Calculated properties

Calculations on rutile tungsten dioxide (P4_2/mnm) with PET-MAD-S 1.6 (machine-learned potential) yield a unit-cell volume (6 atoms) of 65.96 Å³.